DFT results

- HoRh3Ge7 (R-3c, No. 167), (01-18) surface: r2SCAN+rVV10 surface energy 1.52 J/m²